When tetragonal lithium orthoniobate (I4/mmm, no. 139) (-1.5% biaxial strain in the (110) plane) is calculated with r²SCAN, the lattice constant a is 4.090 Å, the lattice constant c is 8.327 Å, the density is 4.238 g/cm³, the mean distance to the nearest neighbour is 1.996 Å, the shortest distance from O to its first shell of neighbours is 1.908 Å and the longest distance from O to its first shell of neighbours is 2.255 Å.
When cubic ordered Sc0.75In0.25N (Pm-3m, no. 221) (at 1.5 GPa) is calculated with r²SCAN, the lattice constant a is 4.543 Å, the density is 5.416 g/cm³, the mean distance to the nearest neighbour is 2.271 Å, the shortest distance from N to its first shell of neighbours is 2.271 Å, the longest distance from N to its first shell of neighbours is 2.271 Å and the change in volume is -0.739 %.
When trigonal BaNbRhO6 (P312, no. 149) is calculated with r²SCAN, the lattice constant a is 5.285 Å, the lattice constant c is 5.720 Å, the density is 5.151 g/cm³, the mean distance to the nearest neighbour is 2.042 Å and the shortest distance between two atoms is 1.956 Å.
When monoclinic LuBrI2 (P2_1/m, no. 11) is calculated with r2SCAN+D3(BJ), the lattice constant a is 8.205 Å, the lattice constant b is 3.916 Å, the lattice constant c is 9.812 Å, the density is 5.734 g/cm³, the mean distance to the nearest neighbour is 2.935 Å and the β of the conventional cell is 110.8 °.
When orthorhombic Au3InSb2 (Cmcm, no. 63) (+2% uniaxial strain along [100]) is calculated with r²SCAN, the lattice constant a is 13.45 Å, the lattice constant b is 7.492 Å, the lattice constant c is 5.577 Å, the density is 11.22 g/cm³, the mean distance to the nearest neighbour is 2.825 Å and the shortest distance from In to its first shell of neighbours is 2.884 Å.
We ran r²SCAN on rhombohedral MgLa2SiO6 (R-3, no. 148) and found that its lattice constant a is 5.395 Å, its lattice constant c is 13.13 Å, its density is 6.412 g/cm³ and its mean distance to the nearest neighbour is 1.961 Å.
We ran r²SCAN on tetragonal W2MoPd (P4/nmm, no. 129) and found that its lattice constant a is 3.204 Å, its lattice constant c is 12.10 Å, its density is 15.24 g/cm³, its mean distance to the nearest neighbour is 2.711 Å and its mean distance from W to its 14 nearest neighbours is 2.912 Å.
We ran PBEsol on a (001)-oriented film of Rh3Ni4 (about 12 Å thick ({100} on the underlying cubic axes)) and found that its lattice constant a is 2.607 Å, its mean distance to the nearest neighbour is 2.498 Å and its height between the outermost atoms is 10.28 Å.
We ran PBE0 on orthorhombic EuCdGeS4 (Ama2, no. 40) and found that its lattice constant a is 10.383 Å, its lattice constant b is 10.282 Å and its lattice constant c is 6.462 Å.
When orthorhombic magnesium orthosilicate (Cmc2_1, no. 36) (at 15 GPa) is calculated with r²SCAN, the lattice constant a is 2.706 Å, the lattice constant b is 9.140 Å, the lattice constant c is 9.177 Å, the density is 4.117 g/cm³, the mean distance to the nearest neighbour is 1.814 Å and the shortest distance from Si to its first shell of neighbours is 1.688 Å. In the lab, Mg2SiO4 (forsterite, Pnma) at ambient pressure shows a density of 3.27 g/cm³ (printed as specific gravity).
When V substituting for Co in hcp Co (P63/mmc) (1 in 36) is calculated with PBEsol (remark: doubtful), the lattice constant a is 2.460 Å, the lattice constant c is 3.968 Å, the mean distance from the doped site to its 12 nearest neighbours is 2.465 Å and the change in volume per atom is 0.165 %.